Calculated properties

When trigonal CrTmTeO6 (P-31c) is calculated with r2SCAN+U, the phonon free energy at 50 K is 74 meV per atom, the phonon free energy at 100 K is 73 meV per atom, the phonon free energy at 200 K is 65 meV per atom, the phonon free energy at 298 K is 51 meV per atom, the phonon free energy at 600 K is -27 meV per atom and the phonon free energy at 1000 K is -185 meV per atom.

We ran r²SCAN on KSrNb2O6 (P4/mmm) and found that its area-weighted mean surface energy from the Wulff construction is 1.13 J/m2, its equilibrium morphology flatness is 1.108, its elongation of the Wulff shape is 1, its Wulff shape sphericity Ψ is 0.89 and its energy of formation for a particle 5 nanometres in size is -2.861 eV per atom.

When monoclinic Re2KO4F7 (P2/c) is calculated with r2SCAN+rVV10, the EFG V_zz (K) is 0.39 ×10²¹ V/m², the quadrupole asymmetry parameter for potassium is 0.33, the magnitude of the K quadrupole coupling constant is 0.568 MHz, the highest K NQR frequency is 0.289 MHz, the EFG V_zz (Re) is -33.4 ×10²¹ V/m² and the quadrupole asymmetry parameter for rhenium is 0.25.

When YPt2CuAl (I-4m2) is calculated with r²SCAN, the Y 4d partial density of states at the Fermi level per eV per Y atom is 0.49, the Pt 5d partial density of states at the Fermi level per eV per Pt atom is 0.19, the Cu 3d partial density of states at the Fermi level per eV per Cu atom is 0.13 and the Al 3p partial density of states at the Fermi level per eV per Al atom is 0.42.

When tetragonal barium chromate (I4_1/a) (at 5 GPa) is calculated with mTASK, the electron effective mass m* is 3.57 m0.

We ran r2SCAN+rVV10 on orthorhombic K5OI2Br (Immm) and found that its ΔH_f is -1.58 eV per atom.

When tetragonal potassium copper cadmium fluoride K2CuCdF6 (P4/mmm) is calculated with HSE, the maximum absolute site-projected moment within Cu spheres is 0.84 Bohr magnetons.

We ran r²SCAN on monoclinic calcium palladium telluride CaPd3Te (P2_1/m) and found that its d_NN(Pd–Te) is 2.61 Å and its d_NN(Ca–Pd) is 2.86 Å.